TaVO5 (space group P21/c) by r2SCAN meta-GGA → mean electron mass 0.82 m_e
CrNa4O8Sc3 (space group #166) by r²SCAN+U → mean electron mass 2.10 m_e
C8H5ClN4 (space group P-1), +0.5% biaxial strain in the (001) plane by r²SCAN+D3(BJ) → mean electron mass 3.71 m_e
Rb2SrCd2Te4 (space group C2/m) by r²SCAN+rVV10 → mean electron mass 0.32 m_e
Ca2O6RuSc (space group #14) by r2SCAN meta-GGA → mean electron mass 1.00 m_e
Cl6CoSn (space group #148) by SCAN+rVV10 → mean electron mass 1.31 m_e
HgIInTe (space group #156), +1.6% (0001) biaxial strain, out-of-plane dimension fixed by rVV10 → mean electron mass 0.19 m_e
Ca6I3N2P (space group #12) by r²SCAN+rVV10 → mean electron mass 0.61 m_e
Gd6RhCl10 (space group P-1) by r²SCAN+rVV10 → mean electron mass 10.00 m_e
BaBi2O6 (space group P-31m) by PBEsol+D3(BJ) → mean electron mass 0.42 m_e
HgMgSe4Zn2 (space group #115) by HISS → mean electron mass 0.14 m_e
Br5ClInRbSn (space group #1) by HSE06 hybrid DFT (remark: doubtful: the cells may differ in a second way, such as a distortion that only some of them made, so their differences needn't come from the stated change) → mean electron mass 0.85 m_e
AsClCs2F6 (space group #166) by r2SCAN meta-GGA → mean electron mass 1.20 m_e
CrMoO6V (space group #102) by r²SCAN+U → mean electron mass 1.10 m_e
K2Fe(SeO4)2·2H2O (space group #2) by r²SCAN+U → mean electron mass 0.60 m_e
CsGd2CuSeS3 (space group Cmcm) by r²SCAN+rVV10 → mean electron mass 0.67 m_e
Bi3ScSe6 (space group #160) by mBEEF → mean electron mass 0.22 m_e
manganese fluorotitanate (space group #2) by HSE12s (remark: doubtful) → mean electron mass 5.32 m_e
Ca2HgP2 (space group #139) by BLYP → mean electron mass 0.61 m_e
BaBr8Ca2Ge (space group #10) by r²SCAN+rVV10 → mean electron mass 0.89 m_e
In3AlP3As (space group P3m1), -2.25% biaxial strain in the (0001) plane by r2SCAN meta-GGA → mean electron mass 0.10 m_e
C7H8N4Te (space group #4), ε_biax = -2% in the (010) plane by LAK (remark: doubtful) → mean electron mass 4.59 m_e
KAuThSe3 (space group Cmcm) by r²SCAN+rVV10 → mean electron mass 0.36 m_e
MgSe4Zn3 (space group #115) by HSE06 hybrid DFT → mean electron mass 0.15 m_e
AlInN4Y2 (space group #12) by DFT (PBEsol) (remark: doubtful) → mean electron mass 0.48 m_e
O3SnTi (space group #11) by PBEsol+U → mean electron mass 0.65 m_e
AgCuF6Fe (space group #15) by r²SCAN+U → mean electron mass 44.00 m_e
Cl8I3Sb (space group #2) by r²SCAN+rVV10 → mean electron mass 2.90 m_e
Cs2Hg2Se3 (space group #12) by HLE17 → mean electron mass 0.33 m_e
RbIBr (space group Cm), on the lattice of CsIBr by HISS (remark: doubtful) → mean electron mass 0.48 m_e
AlAs2Ga2P (space group #44) by HSE06 hybrid DFT → mean electron mass 0.13 m_e
Mg4HgSTe4 (space group R3m) by r2SCAN meta-GGA → mean electron mass 0.15 m_e